DFT results

crystal	symmetry	theory	ΔEf [eV/atom]
TlUBr4	C2/c	r2SCAN+U	-1.49
KCdP	P-6m2	WC	-0.34